Simulation summary

With PBEsol with the coupling to phonons, with spin-orbit coupling, we obtain for PbAgLu (F-43m, No. 216) a γ (with SOC) of 1.21 mJ/(mol K²).
With r²SCAN, we obtain for CoRb2O3 (C2/m, No. 12) a mass density of 3.95 g/cm^3 and an atomization energy per atom of 3.91 eV per atom.
With r²SCAN, we obtain for SiOS (P212121) a cell volume per atom of 17.8 Å³/atom.
With r²SCAN+rVV10, we obtain for tetragonal InTe (I4/mcm) a mass density of 6.28 g/cm^3, a signed distance to the hull of all other phases (positive above) of 67 meV atom⁻¹, an atomization energy per atom of 2.95 eV per atom and an electronic density of states at the Fermi level N(E_F) of 0.02 per eV per atom. In experiments on it, the density is 6.29 g/cm³ (tetragonal).
Calculations on AgBaK (Cmcm, No. 63) (wavelength: 530, thickness: 10) with PBE, for the best-conducting or the mean polarisation yield a ħω_p of the lowest plasmon (most conductive polarisation or polarisation average) of 3.85 eV.
Calculations on Ga4Mn (Im-3m, No. 229) (double counting: fixed, kelvin: 600) with PBEsol+DMFT at 600 K with a fixed double counting yield a magnetic-ion share of the DMFT DOS at the gap edge where that share is smaller (0 if gapless or if a wide band sets the gap) of 0.0 %.
With SCAN, we obtain for GaP (-2.4% biaxial strain parallel to (001)) an effective mass of electrons of 0.31 m0. When GaP (F-43m) is measured, the electron mass is 0.334 m_e (n-type, cyclotron mass, B along [110], pulsed-field cyclotron resonance).
Calculations on CeZrRe3Ru (P-3m1) with GGA-PBE yield a mass density of 13.63 g/cm^3, a signed distance to the hull of all other phases (positive above) of 51 meV atom⁻¹, an atomization energy per atom of 7.07 eV per atom and an electronic density of states at the Fermi level N(E_F) of 1.06 per eV per atom.
With r²SCAN, we obtain for RuNiMgGe (F-43m, No. 216) a cell volume per atom of 13.1 Å³/atom.
Calculations on MnNb2B6 (P6/mmm, No. 191) with r²SCAN yield a mass density of 6.42 g/cm^3, an atomization energy per atom of 6.52 eV per atom and an electronic density of states at the Fermi level N(E_F) of 0.32 per eV per atom.
Calculations on Pb3SrSe4 (Pm-3m, No. 221) with GGA-PBE yield a bulk modulus of 46 GPa.
With rev-vdW-DF2, we obtain for ordered W0.5Mo0.5Te2 (P-6m2, No. 187) an effective mass of electrons of 0.45 m0.
With MACE-MPA-0 (machine-learned potential), we obtain for Al2Ni2CoTa (Amm2, No. 38) (remark: doubtful: it relaxed to a cell whose proportions differ from the given one's by over 8%) a lowest zone-centre optic mode frequency (negative when imaginary) of 54.70 cm^-1.
With GGA-PBEsol, we obtain for ordered Mg0.5Cd0.5SnO3 (R3, No. 146) (+1% biaxial strain parallel to (0001)) a harmonic average of the effective mass of holes over crystal directions of 2.241 m0, an E(ε) − E(0) of 2.296 meV atom⁻¹ and a mean in-plane stress (negative in compression) of 3.245 GPa.
Calculations on NaLi3(SO4)2 (P-3) with HSE06, on the structure from r²SCAN, of the electrons alone, at long wavelengths yield a n_HSE06 of 1.535 and a HSE06 birefringence of 0.001.
Calculations on KBO2 (R-3c) with r²SCAN+rVV10 yield a net magnetization of 0.00 μ_B/atom.